DFT results

According to DFT-r2SCAN, LiAsP₂O₇ [P1, No. 1] (no spin) has a calculated band gap of 4.88 eV. According to r2SCAN+rVV10, AlZn₃NaS₅ [Cmc2₁, No. 36] has a calculated band gap of 2.52 eV.